WPCl (P-6m2) / LDA / unit cell volume (Z = 2): 98.30 Å³
CaEuRh2In4 (Amm2) / r²SCAN / unit cell volume (Z = 2): 360.8 Å³ / volume per atom: 22.55 Å³
Ba2CaBr6 (Fm-3m) / PBE / unit cell volume (36 atoms): 1212 Å³ / volume per atom: 33.68 Å³
orthorhombic CrB / SevenNet-l3i5 (machine-learned potential) / volume of the unit cell (8 atoms): 67.05 Å³
ordered In0.5Ga0.5N (Cm) / LDA / cell volume V (16 atoms): 210.0 Å³
palmierite-type Ba3Nb2O8 / r²SCAN+rVV10 / cell volume (hexagonal axes, 39 atoms): 668.1 Å³
Cs2Pb2IBr5 (Cm) / r²SCAN / volume of the unit cell: 807.5 Å³ / number of formula units Z: 2
LaAu2 (Imma) / r²SCAN / volume of the conventional unit cell (12 atoms): 290.8 Å³